DFT results

Calculations on NaAlGeO4 (I-4) with AFQMC yield an atomisation energy per atom of 5.282 eV atom⁻¹.

With r2SCAN, we obtain for the 99Ru Mössbauer spectrum of MnRu2Ti (P4/mmm, #123) a chemical isomer shift of Ru relative to ruthenium metal of -0.05 mm/s, an eQV_zz(Ru) of -0.21 mm/s, an EFG tensor eigenvalue Vzz for Ru of -2.77 ×10²¹ V/m² and an asymmetry parameter η of the Ru EFG tensor of 0.28.

With r2SCAN+U, we obtain for O8TlV3 (P2_1/m, #11) a ρ of 4.91 g cm⁻³ and a formation energy ΔEcp relative to the most competing phases of -4 meV per atom.

With r2SCAN+U+rVV10, we obtain for Cl4CsCuK (P2_1/m, #11) an EFG tensor eigenvalue Vzz for Cs of -0.74 ×10²¹ V/m², an asymmetry parameter η of the Cs EFG tensor of 0.50, a Cs quadrupolar coupling constant CQ (absolute value) of 0.062 MHz, a highest Cs NQR frequency of 0.013 MHz, an EFG tensor eigenvalue Vzz for K of 1.41 ×10²¹ V/m² and an asymmetry parameter η of the K EFG tensor of 0.15.